At the PET-MAD-S 1.6+D3(BJ) (machine-learned potential) level, HgZnBiI (P3m1) shows a cell volume of 139.7 Å³ and a number of atoms in the cell of 4.